First-principles data

Task: estimate the r2SCAN with spin–orbit coupling result for Ta3O6N in Cm.
Answer: magnitude of the valence-band spin splitting 12 meV, conduction-band spin splitting 0.00 meV and spin-splitting strength α in the conduction band 0.06 eV Å

Q: What does r2SCAN with spin–orbit coupling give for Cd3O2S in #9?
A: The magnitude of the valence-band spin splitting is 0.00 meV and the conduction-band spin splitting is 0.00 meV.

Q: What does r2SCAN with spin–orbit coupling give for Se2S in P21?
A: The magnitude of the valence-band spin splitting is 150 meV and the conduction-band spin splitting is 88 meV.

Q: What does r2SCAN with spin–orbit coupling give for C9H14O5 in #4?
A: The magnitude of the valence-band spin splitting is 0.00 meV and the conduction-band spin splitting is 0.00 meV.

Task: estimate the r2SCAN with spin–orbit coupling result for NaAlSiS4 in #63.
Answer: magnitude of the valence-band spin splitting 0.00 meV, spin-splitting parameter α of the valence band 0.00 eV Å, conduction-band spin splitting 0.00 meV and spin-splitting strength α in the conduction band 0.00 eV Å

Task: estimate the r2SCAN with spin–orbit coupling result for C10H11NO4 in P-1.
Answer: magnitude of the valence-band spin splitting 0.00 meV, spin-splitting parameter α of the valence band 0.00 eV Å, conduction-band spin splitting 0.00 meV and spin-splitting strength α in the conduction band 0.00 eV Å

Task: estimate the r2SCAN with spin–orbit coupling result for RbCuPdSe5 in #11.
Answer: magnitude of the valence-band spin splitting 0.00 meV, spin-splitting parameter α of the valence band 0.00 eV Å, conduction-band spin splitting 0.00 meV and spin-splitting strength α in the conduction band 0.00 eV Å

Q: What does r2SCAN with spin–orbit coupling give for KNa3Cu2As2 in #6?
A: The magnitude of the valence-band spin splitting is 0.00 meV, the spin-splitting parameter α of the valence band is 0.09 eV Å, the conduction-band spin splitting is 0.00 meV and the spin-splitting strength α in the conduction band is 0.14 eV Å.